Crystal  Symmetry  Theory  Vibrational entropy (50 K) [J/(mol K)]  Vibrational entropy (100 K) [J/(mol K)]  Vibrational entropy (200 K) [J/(mol K)]  Vibrational entropy (298 K) [J/(mol K)]  Vibrational entropy (600 K) [J/(mol K)]  Vibrational entropy (1000 K) [J/(mol K)]
CoCa5O6  C2/m, #12  r²SCAN+U  8  49  158  250  440  588